First-principles data

Calculations on Bi2 Hf1 (space group #140) with r2SCAN+rVV10 yield a mean interband ε2 from 800 to 2500 nm of 38.